First-principles data

With AM05, we obtain for GaN (P63/mmc, #194) a cell volume V of 44.79 Å³, a number of formula units Z of 2 and a volume per atom of 11.20 Å³. Calculations on Au4NbCd3 (P4/mmm, #123) with r²SCAN yield a conventional cell volume of 147.1 Å³ and a number of formula units Z of 1. Calculations on TaSc6O12 (R-3, #148) with PBEsol yield a unit cell volume (hexagonal axes, 57 atoms) of 645.6 Å³. Calculations on MnScNS (P4/mmm, #123) with r²SCAN yield a unit cell volume of 56.34 Å³ and a number of atoms in the cell of 4. Calculations on Mo3V2NbSi2 (C2, #5) with PBEsol yield a unit-cell volume of 224.8 Å³ and a number of atoms in the cell of 16. With LDA, we obtain for InCuTi4N2 (P-6m2, #187) a unit cell volume (8 atoms) of 101.7 Å³. Calculations on B2H6 (C2/m) with r2SCAN+D4 yield a unit cell volume of 146.4 Å³ and a number of formula units Z of 2. Calculations on ScHoB4 (Pmmm, #47) with r²SCAN yield a unit-cell volume (Z = 1) of 66.00 Å³ and a volume per atom of 11.00 Å³.